First-principles data

When the potassium copper plutonium sulfide KCuPu₂S₄ [Cmcm] is calculated with r2SCAN, the sizes of spin moments (with spin-orbit coupling, Pu) is 4.53 μB.
When the calcium lead neptunium oxide Ca₂PbNpO₆ [R3] is calculated with r2SCAN, the sizes of spin moments (with spin-orbit coupling, Np) is 0.96 μB.
We ran r2SCAN on the V-Rh-Ir-Zn compound VRhIrZn [Pmm2] and found that its sizes of spin moments (with spin-orbit coupling, V) is 0.88 μB and its net spin moment (with spin-orbit coupling) is 0.95 μB per formula unit.
When the titanium tantalum oxide TiTaO₄ [I4₁md] is calculated with r2SCAN+U, the sizes of spin moments (with spin-orbit coupling, Ti) is 0.68 μB.
We ran r2SCAN+U+rVV10 on the sodium thallium iron bromide Na₃Tl₃FeBr₈ [C2/m] and found that its sizes of spin moments (with spin-orbit coupling, Fe) is 3.67 μB.
When the lithium bismuth iridium oxide LiBi₂IrO₆ [P2₁/c] is calculated with r2SCAN, the sizes of spin moments (with spin-orbit coupling, Ir) is 0.62 μB.
When Eu3Ir4Ge4 [I-43m] is calculated with r2SCAN, the sizes of spin moments (with spin-orbit coupling, Eu) is 6.71 μB.
We ran r2SCAN on the Fe-Ni-Pt-Cu compound Fe₂NiPt₄Cu [P4mm] and found that its sizes of spin moments (with spin-orbit coupling, Fe) is 3.29 μB, its sizes of spin moments (with spin-orbit coupling, Ni) is 1.01 μB and its net spin moment (with spin-orbit coupling) is 8.62 μB per formula unit.
When Sr3Ni4Sn4 [I-43m] is calculated with r2SCAN, the sizes of spin moments (with spin-orbit coupling, Ni) is 0.41 μB and the net spin moment (with spin-orbit coupling) is 1.98 μB per formula unit.
We ran r2SCAN on AcPtGeO₆ [P312] and found that its sizes of spin moments (with spin-orbit coupling, Pt) is 0.28 μB and its net spin moment (with spin-orbit coupling) is 0.88 μB per formula unit.
We ran r2SCAN on the Rh-Fe-Sn compound Rh₂FeSn [I4/mmm] and found that its sizes of spin moments (with spin-orbit coupling, Rh) is 0.43 μB, its sizes of spin moments (with spin-orbit coupling, Fe) is 3.38 μB and its net spin moment (with spin-orbit coupling) is 4.12 μB per formula unit.
We ran r2SCAN on the Co-Ir compound Co₁₃Ir₂ [P1̄] and found that its sizes of spin moments (with spin-orbit coupling, Co) is 2.00 μB, its sizes of spin moments (with spin-orbit coupling, Ir) is 0.74 μB and its net spin moment (with spin-orbit coupling) is 26.15 μB per formula unit.